Within r2SCAN+rVV10, delafossite PdRhO2 is found to have a cell volume V (hexagonal axes, 12 atoms) of 142.8 Å³.
Ba2TlNbO6 (C2/m, monoclinic) was studied in PBEsol, where its cell volume (20 atoms) equals 295.9 Å³.
Pb2ZrTaO6 (P4/mmm, tetragonal) was studied in PBEsol, where its conventional cell volume (Z = 1) equals 137.1 Å³.
Within r2SCAN, Rb2Si3B2O10 (Fdd2, orthorhombic) is found to have a unit cell volume (Z = 8) of 1771 Å³.
Y2TiLi6 (P6/mmm) was studied in MACE-MPA-0 (machine-learned potential), where its cell volume V equals 193.1 Å³ and its number of atoms in the cell equals 9.
Y3AlO6 (Cmc2_1, orthorhombic) was studied in HSE06, where its unit cell volume equals 519.6 Å³, its number of atoms in the cell equals 40 and its volume per atom equals 12.99 Å³.
CTe2 (Pbcn, orthorhombic) was studied in rVV10, where its unit cell volume equals 403.8 Å³ and its number of formula units Z equals 4.
Ta5B12 (P6/mmm, hexagonal) was studied in PBE, where its unit cell volume equals 161.2 Å³ and its number of atoms in the cell equals 17.
YbFeIn5 (P4/mmm, tetragonal) was studied in r2SCAN (remark: not the ground state), where its unit cell volume equals 160.7 Å³ and its number of atoms in the cell equals 7.
Within r2SCAN, Y2FeO4 (I4/mmm, tetragonal) (remark: doubtful) is found to have a cell volume of 169.2 Å³ and a number of formula units Z of 2.
BaCu2Ga5 (Immm, orthorhombic) was studied in HSE06, where its conventional cell volume (Z = 2) equals 305.0 Å³.
Cs2UO2I4 (C2/m, monoclinic) was studied in r2SCAN, where its unit cell volume (Z = 2) equals 796.0 Å³.